{"compound": "NiCaSi2", "space_group": "#63", "method": "r²SCAN", "bulk modulus [GPa]": 102}
{"compound": "InCoFeNb", "space_group": "#216", "method": "r²SCAN", "unscreened plasma energy of free electrons [eV]": 3.38, "lowest plasmon [eV]": 14.71, "sunlight absorbed by an opaque piece [%]": 45, "daylight through a 10 nm film [%]": 20, "mean interband ε2 from 800 to 2500 nm": 25}
{"compound": "NbIn2O5", "space_group": "#13", "method": "r²SCAN", "net magnetic moment [μB per atom]": 0.0}
{"compound": "ZnAg2GeTe4", "space_group": "#82", "system": "+2.4% shear deformation between [100] and [001]", "method": "HSE06", "calculated smallest direct gap [eV]": 0.849}
{"compound": "scheelite-type TcKO4", "system": "vanadium dopant on a Tc site", "method": "HSE06", "transition level above valence band (+1/0) [eV]": 2.35, "transition level below conduction band (+1/0) [eV]": 2.42, "transition level above valence band (0/-1) [eV]": 3.77, "transition level below conduction band (0/-1) [eV]": 1.00, "transition level above valence band (-1/-2) [eV]": 4.31, "transition level below conduction band (-1/-2) [eV]": 0.46}
{"compound": "Ni6V", "space_group": "#166", "method": "r²SCAN", "interband ε2 (3 eV)": 14, "interband ε2 (5 eV)": 6.0}
{"compound": "melilite-type Be2Ho2SiO7", "method": "r2SCAN shifted to the HSE06 gap", "remark": "4f levels left out", "onset of direct absorption at 1 per μm [eV]": 6.93, "calculated onset above band gap [eV]": 0.03, "onset of direct absorption at 10 per μm [eV]": 7.80, "direct absorption at 589 nm [per μm]": 0.00, "efficiency of an ideal solar cell 0.5 μm thick by direct absorption [%]": 0.0}
{"compound": "SnCr2CoO6", "space_group": "#146", "method": "HSE06", "net magnetic moment [μB per atom]": 0.3}
{"compound": "CS2", "space_group": "#136", "method": "MACE-MPA-0+D3(BJ) (machine-learned potential)", "remark": "doubtful: it relaxed to a cell whose proportions differ from the given one's by over 8%", "lowest optical phonon at the zone centre (negative if imaginary) [cm⁻¹]": -28.51}
{"compound": "ScTlGeCl6", "space_group": "#149", "method": "r2SCAN+rVV10", "electron mass (in the ab plane) [m_e]": 15, "electron mass (along c) [m_e]": 5.3}
{"compound": "MoTa2SnTeSe2S3", "space_group": "#2", "method": "r²SCAN", "remark": "without LO-TO splitting", "highest zone-center phonon frequency [cm⁻¹]": 379}
{"compound": "Z-phase CrTaN", "space_group": "#129", "method": "r2SCAN-L", "density of states within about 0.2 eV of the Fermi level [states/eV per atom]": 0.372}
{"compound": "CaC2O4", "space_group": "#53", "system": "interstitial H", "method": "r2SCAN with HSE06 band edges", "transition level above valence band (+1/0) [eV]": 3.14, "transition level below conduction band (+1/0) [eV]": 1.79, "transition level above valence band (0/-1) [eV]": 3.30, "transition level below conduction band (0/-1) [eV]": 1.63}
{"compound": "MgCdO2", "space_group": "Cm", "system": "F on O's site, site 2a at 0.31 0 0.46, in the growth that favours it most", "method": "r2SCAN with HSE06 band edges", "formation energy with Fermi level in mid gap [eV]": -0.69}
{"compound": "(0001) Hf6Ra2N9 surface", "space_group": "#162", "method": "r²SCAN", "work function [eV]": 2.6}
{"compound": "Ba2MgBi2", "space_group": "Cmc21", "method": "r2SCAN + spin-orbit coupling", "remark": "The undoped crystal's own electrons and holes change the coefficient by 10 μV/K or more up to 10¹⁸ per cm³ at 600 K and up to 10¹⁹ at 900 K, and the second set's often at heavier doping and lower temperature too. Those values hang on the gap, and on giving electrons and holes the same relaxation time. r2SCAN usually makes a gap too narrow. HSE06 gives these bands a gap of 0.47 eV", "undoped conductivity over relaxation time (300 K) [×10¹⁸ per Ω m s]": 0.00011, "undoped conductivity over relaxation time (600 K) [×10¹⁸ per Ω m s]": 0.033, "undoped conductivity over relaxation time (900 K) [×10¹⁸ per Ω m s]": 0.29}